[WC] galena (PbS) in Fm-3m: volume of the unit cell = 209.2 Å³, number of formula units Z = 4
[PET-MAD-S 1.6 (machine-learned potential)] BiInZnNi in P3m1, No. 156: conventional cell volume (4 atoms) = 81.05 Å³, volume per atom = 20.26 Å³
[PET-OMat-S+D3(BJ) (machine-learned potential)] Na2RbCsSe2 in P4mm, No. 99: volume of the conventional unit cell (6 atoms) = 189.4 Å³
[r2SCAN] Ta3Ge5 in P4/mmm, No. 123: conventional cell volume (Z = 1) = 134.2 Å³